Computed values

Calculations on Pd<sub>2</sub>NiSn intermetallic (Fm-3m, cubic) with r2SCAN meta-GGA yield a density of states within about 0.2 eV of the Fermi level of 0.559 states/eV per atom and a mean Fermi velocity of 6.214 10⁵ m/s.
With HSE06 hybrid DFT, we obtain for a slab model of the (100) surface of Ru<sub>3</sub>CoAl<sub>4</sub> intermetallic (around 8 Å thick, {110} surface in the parent cubic setting, substitutional Ni on the outermost Al sites) a density of states within about 0.2 eV of the Fermi level of 0.181 states/eV per atom, a spin polarisation near the Fermi level of -3.84 % and a largest spin moment on one atom of 2.018 μB.
Calculations on Mn<sub>3</sub>Ba<sub>2</sub>As<sub>2</sub>O<sub>2</sub> (I-4m2, tetragonal) with vdW-DF yield a density of states within about 0.2 eV of the Fermi level of 0.373 states/eV per atom, a spin polarisation near the Fermi level of -51.32 % and a largest spin moment on one atom of 4.085 μB.
Calculations on ScRhPt₂ (P4/mmm) (uniaxial strain ∥ [100]: -2%) with r2SCAN meta-GGA yield a density of states within about 0.2 eV of the Fermi level of 0.795 states/eV per atom, a mean Fermi velocity of 4.506 10⁵ m/s, an energy relative to the unstrained cell of 4.096 meV/atom and a uniaxial stress, positive in tension of -4.152 GPa.
Calculations on Ti<sub>2</sub>ZnGa<sub>3</sub> intermetallic (Cmmm, orthorhombic) (uniaxially strained by -1.5% along [100], zero transverse strain) with DFT-LDA yield a density of states within about 0.2 eV of the Fermi level of 0.453 states/eV per atom.
Calculations on NiAs-type ScTe (P6<sub>3</sub>/mmc, hexagonal) (+2.25% [1-100]/[11-20] shear strain) with DFT-LDA yield a density of states within about 0.2 eV of the Fermi level of 0.882 states/eV per atom.
Calculations on SnGe (F-43m) (at 0.5 GPa) with WC yield a density of states within about 0.2 eV of the Fermi level of 0.044 states/eV per atom.
With HISS, we obtain for C15 Pt<sub>2</sub>Pu (remark: doubtful: the average over energy may be far from the value at the Fermi level itself, and can even change the other way) a density of states within about 0.2 eV of the Fermi level of 0.716 states/eV per atom.
With DFT-LDA, we obtain for the lanthanum chromium carbide La<sub>2</sub>Cr<sub>2</sub>C<sub>3</sub> (C2/m, monoclinic) a density of states within about 0.2 eV of the Fermi level of 0.682 states/eV per atom.
Calculations on the hafnium vanadium sulfide Hf<sub>2</sub>VS<sub>6</sub> (R-3, rhombohedral) with r2SCAN+D3(BJ) (remark: doubtful) yield a density of states within about 0.2 eV of the Fermi level of 0.356 states/eV per atom.
With r2SCAN meta-GGA, we obtain for the (11-20) face of MnFe<sub>2</sub>Ni intermetallic (R-3m, rhombohedral) (film thickness 6.1 Å) a density of states within about 0.2 eV of the Fermi level of 0.728 states/eV per atom, a spin polarisation near the Fermi level of -64.93 % and a largest spin moment on one atom of 4.130 μB.
Calculations on TaNb2C (P63/mmc) with OFR2 yield a density of states within about 0.2 eV of the Fermi level of 0.974 states/eV per atom.